First-principles data

| compound | space group | theory | volume [Å³/atom] |
|---|---|---|---|
| CuCoLaCa | Amm2, no. 38 | PBEsol | 22 |
| GaCo3Sm3 | Cmcm, no. 63 | r2SCAN | 20 |
| Fe2MnSi3 | Cmmm, no. 65 | PET-OMat-S (machine-learned potential) | 13 |
| C10H12N2O3 | P2_1, no. 4 | r²SCAN+rVV10 | 10 |